Simulation summary

C2Cl4N3Sb in No. 63 was studied in DFT (LDA), where its electron effective mass equals 0.79 m_0.

BaTcBr6 in C2/m was studied in r2SCAN+rVV10, where its electron effective mass equals 5.50 m_0.

Within DFT-PBEsol, Na2LiPSe4 in No. 82 is found to have an electron effective mass of 0.86 m_0.

KYbBr3 in No. 221 was studied in DFT-PBEsol, where its electron effective mass equals 0.36 m_0.

Cu12Mo3O16(SO4)5 in No. 6 was studied in DFT-r2SCAN, where its electron effective mass equals 2.00 m_0.

Within r2SCAN+rVV10, Bi2IrS4Br in No. 12 is found to have an electron effective mass of 0.48 m_0.

La2YAlO6 in No. 87 was studied in DFT-PBEsol, where its electron effective mass equals 0.78 m_0.

Within r2SCAN+D3(BJ)-ATM, KY2F7 in Cmmm is found to have an electron effective mass of 0.61 m_0.

Within DFT-PBEsol, NaAsTe2 in No. 166 is found to have an electron effective mass of 0.11 m_0.

Ca3MnBr2Cl6 in No. 12 was studied in r2SCAN+U+rVV10, where its electron effective mass equals 0.92 m_0.

A 2D sheet of platinum disulfide in No. 166 (2 ML) was studied in HSEsol (remark: doubtful), where its electron effective mass equals 0.34 m_0.

ScHI2 in No. 160 (under +4.5% shear between [1-100] and [0001]) was studied in HSE03 (remark: doubtful), where its electron effective mass equals 1.01 m_0.

Sr4CoFeO8 in No. 65 was studied in r2SCAN+U, where its electron effective mass equals 0.92 m_0.

Within WC, Sr2Au2AsPO8 in No. 38 is found to have an electron effective mass of 0.42 m_0.

Within DFT (LDA), ilmenite-type magnesium metagermanate in No. 148 is found to have an electron effective mass of 0.34 m_0.

RbKSnBr4 in No. 107 was studied in r2SCAN+rVV10, where its electron effective mass equals 0.27 m_0.